First-principles data

| formula | symmetry | functional | result |
|---|---|---|---|
| Ti₂Pt₃ | C2/m, #12 | HSE06 hybrid DFT | unit cell volume (Z = 2) 152.5 Å³; volume per atom 15.25 Å³ |
| Cs(BF₄)F₂ | I-4m2, #119 | r2SCAN meta-GGA | unit cell volume (16 atoms) 290.1 Å³; volume per atom 18.13 Å³ |